DFT results

## CdCrSe2 in R3m
revPBE results
remark: another spin order may be lower
total magnetic moment per formula unit: 4.0 μB

## NiRh in I4_1/amd
PBE results
total magnetic moment per formula unit: 0.00 μB

## AlCl2I in C2/m
r2SCAN+rVV10 results
net magnetisation per formula unit: 0.00 μ_B

## CPbTi3 in Cmcm
r2SCAN results
total spin moment per formula unit: 0.00 μB

## Al12K3N10O4 in I-42m
r2SCAN+rVV10 results
magnetic moment: 0.00 μB per formula unit

## pyrite-type MgTe2 in Pa-3
r2SCAN0 results
magnetic moment: 0.00 μB/formula unit

## As2Se2Te in C2/m
vdW-DF3-opt2 results
net magnetic moment: 0.00 μB per formula unit

## ZrMnCu4 in F-43m
HSEsol results
magnetic moment: 4.13 μB per formula unit

## Ca2O6PtRu in C2/m
r2SCAN results
remark: other calculations of this phase find no net moment
net moment: 2.00 μB/formula unit

## HfO8Ti3 in P2/c
HSE06 results
magnetic moment: 0.00 μB per formula unit

## AsCaLaTe in F-43m
r2SCAN+rVV10 results
magnetic moment: 0.00 μB per formula unit

## WMnO4 in Cmcm
mTASK results
remark: not the ground state
total magnetic moment: 5.00 μB/formula unit

## Co3CuNi3 in Cm
PBEsol results
remark: another spin order may be lower
total magnetic moment per formula unit: 6.76 μB

## alpha-MnSe in Fm-3m
HSE06+D3 results
M_tot: 0.00 μB per formula unit

## Ba2Ag2Sn in Immm
r2SCAN results
magnetic moment: 0.00 μB per formula unit

## Br2Ca6IN3 in P-3m1
r2SCANh results
total magnetic moment: 0.00 μB/formula unit

## magnesium metasilicate (MgSiO3) in Fddd
r2SCAN results
total magnetic moment per formula unit: 0.00 μB

## Ag2CoGeSe4 in Pmn2_1
MGGAC results
remark: not the ground state
total magnetic moment: 3.00 μB per formula unit

## CrCs2F6Rb in Fm-3m
r2SCAN results
magnetic moment: 3.0 μB per formula unit

## Th2SiS in I41/amd
r2SCAN results
net magnetic moment: 0.00 μB/formula unit

## HgO6Ta2 in Pnma
r2SCAN results
magnetic moment: 0.00 μB/formula unit

## F4NRe in P1
r2SCAN+rVV10 results
magnetic moment: 0.00 μB per formula unit

## Y2ZrGeTe6 in P2
r2SCAN+rVV10 results
total spin moment per formula unit: 0.00 μB

## Se7Sn4 in R-3
r2SCAN+rVV10 results
magnetic moment: 0.00 μB per formula unit